Simulation summary

Task: estimate the r2SCAN+rVV10 result for Y4SeS5 (Immm).
Answer: ∂Eg/∂p -30.7 meV/GPa, calculated bandgap volume deformation potential αV 2.36 eV, calculated dE_g^dir/d ln V 2.22 eV and bulk modulus of elasticity 76.9 GPa

Q: What does r2SCAN+rVV10 give for Al(111) on MgF2(110) (rutile structure)?
A: The interface spacing is 2.29 Å.

Task: estimate the HSE result for NbCoGe (001) (Pnma) (7.1 Å thick film) (remark: doubtful: it includes the strain energy of another functional's geometry).
Answer: γ_surf 3.03 J m⁻²

Task: estimate the WC result for MgCrMn2B4 (Pmmm).
Answer: calculated energy band gap 0.00 eV

Task: estimate the r2SCAN+rVV10 result for P-3m1 PtSe2(0001) on P-1 Mg2V2O7(001).
Answer: shortest nearest-neighbor distance across the interface 2.89 Å and interfacial dipole shift 0.11 eV

Task: estimate the r²SCAN result for Hf3Fe2Si3 (Cmcm).
Answer: shear modulus G 100 GPa, modulus of elasticity in tension 248 GPa, Poisson's ratio 0.24, crystallographic density Dx 9.86 g/cm³, bulk modulus of elasticity 158 GPa and universal elastic anisotropy index 0.48

Task: estimate the r²SCAN result for silica (C2) ((010)-plane biaxial strain: -1.6%).
Answer: lowest Γ-point phonon frequency excluding acoustic modes (imaginary reported as negative) 39.26 1/cm

Q: What does r²SCAN give for TaGe (P213)?
A: The average interband ε2 from 800 to 2500 nm is 28.9, the mean absorption cross section per unit volume of a small sphere in water at wavelengths from 700 to 1350 nm is 5.5 μm² per μm³ and the mean absorption cross section per unit volume of a small sphere in water at wavelengths from 400 to 700 nm is 12.5 μm² per μm³.